Simulation summary

| compound | space group | system | method | remark | result |
|---|---|---|---|---|---|
| Cs₂Nb₃O₅Cl₇ | C2/c | at a temperature of 300 K | r2SCAN+rVV10 | - | κ_L,a 0.52 W/(m·K); lattice thermal conductivity along [010] 0.84 W/(m·K); lattice thermal conductivity along the c axis 0.96 W/(m·K) |
| Ca₂CdZnSe₄ | Amm2 | - | r2SCAN | - | atomic volume 30 Å³/atom |
| Ni₃CrS₄ | P4̄3m | - | r2SCAN | - | logarithmic volume derivative of the magnetic moment 6.09; incompressibility K 58.7 GPa |
| Cs₅Ti₂S₆ | C2/c | - | r2SCAN+rVV10 | - | net magnetization 0.1 μ_B/atom |
| Ba2Ag4Zn3Sn | P-4m2 | - | r2SCAN | - | elastic stiffness constant C11 83.0 GPa; elastic stiffness constant C12 26.5 GPa; elastic stiffness constant C13 46.7 GPa; elastic stiffness constant C33 67.5 GPa; elastic stiffness constant C44 19.6 GPa; elastic stiffness constant C66 6.2 GPa |
| BaRuZn₃ | Imma | - | r2SCAN | - | Bader volume averaged over Ba sites 27.6 Å³; Bader volume averaged over Ru sites 24.0 Å³; Bader volume averaged over Zn sites 19.8 Å³ |
| BiO(IO₃) | Pca2₁ | C_O, Wyckoff position 4a (0.15, 0.7, 0.23) | r2SCAN+rVV10 with HSE06 band edges | further charges may be stable | no-phonon line energy for hole trapping by the defect in charge state +1 2.16 eV; classical energy barrier for hole capture by multiphonon emission at charge +1 0.03 eV |
| hexagonal BeO(101̄0) grown on tetragonal PdSe(100) | - | - | r2SCAN+rVV10 | - | work of separation 0.46 J/m2; minimum interfacial distance 2.25 Å; interfacial dipole -0.71 eV |
| Sc₃RuPt₂ | P3̄m1 | - | r2SCAN | - | average interband ε₂ between 800 and 2500 nm 24 |
| amorphous 18.3In₂O₃-32SnO₂-29.6ZnO-20.1WO₃ (mol%) | - | - | r2SCAN | a learned potential made the glass | static relative permittivity 14.959 |
| TaNb₂C₃ | Immm | - | r2SCAN | - | incompressibility 321 GPa |
| SrTi₄(AsO₄)₆ | R3̄ | at a temperature of 300 K | r2SCAN | - | c-axis lattice thermal conductivity of a single 100 nm grain 1.3 W/(m·K) |
| W₁₅Sn₂Bi₃ | P4/mmm | - | r2SCAN+rVV10 | - | density 15.53 g cm⁻³; ΔE vs. competing phases 78 meV/atom; cohesive energy per atom 6.95 eV/atom; density of states at the Fermi level 0.39 per eV per atom |
| CdICl₂ | P1̄ | - | r2SCAN+rVV10 | - | hole effective mass at 15° from [11̄0] 0.84 m₀; hole effective mass at 11° from [110] 1.6 m₀ |
| Ag₃SbSe₂S₂ | C2 | Hᵢ | r2SCAN+rVV10 with HSE06 band edges | - | (+/0) thermodynamic transition level above the valence band edge 0.89 eV; (+/0) thermodynamic transition level below the conduction band edge 0.19 eV; (0/-) thermodynamic transition level above the valence band edge 0.92 eV; (0/-) thermodynamic transition level below the conduction band edge 0.17 eV |
| ScAlN₂ | P4̄m2 | - | LC-ωPBE | - | computed E_g (direct) 9.489 eV |